Zr5Al3C [P63/mcm, No. 193] by r2SCAN meta-GGA → calculated bandgap 0.0 eV
WMo3S4Te4 [P-6m2, No. 187], +2.25% shear strain between [11-20] and [1-100] by DFT-LDA → calculated bandgap 0.0 eV
Tl3ICl2 [Immm] by r2SCAN+rVV10 → calculated bandgap 2.1 eV
InSnTe2 [P4/mmm, No. 123] by DFT (PBEsol) → calculated bandgap 0.0 eV
LiAg3Si2O6 [C2/m, No. 12] by HSE06 hybrid DFT → calculated bandgap 2.5 eV
CuMnO3 [P-1, No. 2] by HSE06 hybrid DFT → calculated bandgap 2.3 eV
Ti2NbSi6 [C222, No. 21], (001) face, 13.1 Å film by HSE06 hybrid DFT → calculated bandgap 0.0 eV
CoRuPt2Ni6Al6 [Imm2, No. 44] by vdW-DF2 → calculated bandgap 0.0 eV
KFePd3O8 [Cm, No. 8] by HSE06 hybrid DFT → calculated bandgap 2.0 eV
B5N4P [I-4] by GFN1-xTB (tight binding) → calculated bandgap 5.9 eV
UPuN2 [R-3m, No. 166] by HSE06 hybrid DFT → calculated bandgap 0.0 eV
CrRh7Se36Cl24 [P1, No. 1] by HSE06 hybrid DFT → calculated bandgap 2.5 eV